Computed values

| Compound | Space group | Method | Remark | Result |
|---|---|---|---|---|
| CdAg2SiSe2S2 | No. 42 | r2SCAN + SOC | The undoped crystal's own electrons and holes change the coefficient by 10 μV/K or more up to 10¹⁸ per cm³ at 900 K, and the second set's often at heavier doping and lower temperature too. Those values hang on the gap, and on giving electrons and holes the same relaxation time. r2SCAN usually makes a gap too narrow. HSE06 gives these bands a gap of 1.54 eV | Seebeck coefficient at zero doping and T = 600 K -543 uV/K; Seebeck coefficient at zero doping and T = 900 K -375 uV/K |
| NaGdI4 | P2/m | r2SCAN | - | formation energy -1.56 eV per atom |